Lu2AsO2 [I4/mmm], spin polarization neglected
functional: r2SCAN
crystallographic density D_x: 8.92 g/cm³
E_coh: 6.33 eV/atom
D(E_F): 0.14 per eV per atom

Li2AgGe2 [I41/amd]
functional: PBEsol with the coupling to phonons
γ: 3.01 mJ/(mol K²)

CsAu2Cd2 [I4/mmm]
functional: r2SCAN+rVV10
maximum plasma frequency over all directions: 4.78 eV
plasma frequency anisotropy (ω_p,max − ω_p,min): 0.20 eV

SrPbF4 [P4/mmm]
functional: PET-OMAD-S (machine-learned potential)
mean atomic volume: 16.5 Å3/atom